Calculated properties

[r2SCAN with HSE06 band edges] wolframite-type scandium orthoniobate, substitutional chromium impurity at the scandium site (CrSc): ZPL (e⁻ capture at q = +1) = 3.21 eV, reorganisation energy λ for electron capture by a centre of charge +1 = 1.00 eV, average phonon energy for electron capture in charge state +1 = 74 meV, lower limit on the Huang–Rhys factor for electron capture by a center of charge +1 = 13.5, classical electron capture barrier for charge state +1 = 1.24 eV, PL band maximum ħω_max for radiative capture of a CBM electron in charge state +1 = 2.22 eV
[r2SCAN with HSE06 band edges] K2LiGaF6 (Fm-3m), fluorine monovacancy (VF): ZPL for capture of a valence-band hole (initial charge state 0) = 6.19 eV, relaxation energy for hole capture in charge state 0 = 2.39 eV, mean phonon energy Eph for capture of a hole by the 0 charge state = 45 meV, lower bound on the Huang–Rhys factor S for hole capture in charge state 0 = 53.1, classical hole capture barrier (q = 0) = 1.51 eV, PL band maximum ħω_max for radiative capture of a VBM hole in charge state 0 = 3.80 eV
[r2SCAN with HSE06 band edges] NaBa3TaO6 (R-3c), N on O's site (remark: further charges may be stable): ZPL (e⁻ capture at q = 0) = 2.76 eV, reorganisation energy λ for electron capture by a centre of charge 0 = 1.18 eV, average phonon energy for electron capture in charge state 0 = 44 meV, lower limit on the Huang–Rhys factor for electron capture by a center of charge 0 = 26.7, classical electron capture barrier for charge state 0 = 0.53 eV, PL band maximum ħω_max for radiative capture of a CBM electron in charge state 0 = 1.58 eV
[DD-RSH-CAM] bixbyite yttrium(III) oxide, substitutional fluorine impurity at the oxygen site (FO) (remark: further charges may be stable): ZPL for capture of a valence-band hole (initial charge state 0) = 6.09 eV, relaxation energy for hole capture in charge state 0 = 1.25 eV, mean phonon energy Eph for capture of a hole by the 0 charge state = 52 meV, lower bound on the Huang–Rhys factor S for hole capture in charge state 0 = 24.2, classical hole capture barrier (q = 0) = 4.72 eV, PL band maximum ħω_max for radiative capture of a VBM hole in charge state 0 = 4.85 eV
[r2SCAN with HSE06 band edges] hafnium zirconate (Cmmm), substitutional aluminum impurity at the hafnium site (AlHf): ZPL (e⁻ capture at q = 0) = 4.42 eV, reorganisation energy λ for electron capture by a centre of charge 0 = 1.41 eV, average phonon energy for electron capture in charge state 0 = 52 meV, lower limit on the Huang–Rhys factor for electron capture by a center of charge 0 = 27.3, classical electron capture barrier for charge state 0 = 1.60 eV, PL band maximum ħω_max for radiative capture of a CBM electron in charge state 0 = 3.00 eV
[r2SCAN+rVV10 with HSE06 band edges] PrErH2Cl4 (P-6m2), substitutional zirconium impurity at the erbium site (ZrEr): ZPL for capture of a valence-band hole (initial charge state 0) = 3.50 eV, relaxation energy for hole capture in charge state 0 = 0.74 eV, mean phonon energy Eph for capture of a hole by the 0 charge state = 82 meV, lower bound on the Huang–Rhys factor S for hole capture in charge state 0 = 9.0, classical hole capture barrier (q = 0) = 2.59 eV, PL band maximum ħω_max for radiative capture of a VBM hole in charge state 0 = 2.76 eV
[HSE] lead zirconate titanate 50/50 (R3m), substitutional bismuth impurity at the lead site (BiPb), 3a site at (0, 0, 0.5): ZPL for capture of a valence-band hole (initial charge state 0) = 3.20 eV, mean phonon energy Eph for capture of a hole by the 0 charge state = 79 meV, PL band maximum ħω_max for radiative capture of a VBM hole in charge state 0 = 2.23 eV
[r2SCAN with HSE06 band edges] Sr6ScAl(BO3)6 (R-3), substitutional magnesium impurity at the aluminum site (MgAl) (remark: further charges may be stable): ZPL (e⁻ capture at q = 0) = 5.49 eV, reorganisation energy λ for electron capture by a centre of charge 0 = 1.31 eV, average phonon energy for electron capture in charge state 0 = 82 meV, lower limit on the Huang–Rhys factor for electron capture by a center of charge 0 = 16.0, classical electron capture barrier for charge state 0 = 3.35 eV, PL band maximum ħω_max for radiative capture of a CBM electron in charge state 0 = 4.19 eV
[r2SCAN with HSE06 band edges] Zn2GaPN4 (I-4), substitutional lithium impurity at the zinc site (LiZn), Wyckoff 2c, x = 0, y = 0.5, z = 0.25 (remark: further charges may be stable): ZPL (e⁻ capture at q = 0) = 3.34 eV, reorganisation energy λ for electron capture by a centre of charge 0 = 0.66 eV, average phonon energy for electron capture in charge state 0 = 74 meV, lower limit on the Huang–Rhys factor for electron capture by a center of charge 0 = 9.0, classical electron capture barrier for charge state 0 = 2.72 eV, PL band maximum ħω_max for radiative capture of a CBM electron in charge state 0 = 2.68 eV